Calculated properties

Within r²SCAN, Ce2Si7 (space group Cmmm) is found to have a real part of the dielectric constant at a wavelength of 633 nm of -6.3 and an ε_2 at 633 nm of 38.

InMg₈Pt₂ (space group C2/m, No. 12) was studied in r²SCAN, where its formation energy equals -0.47 eV per atom.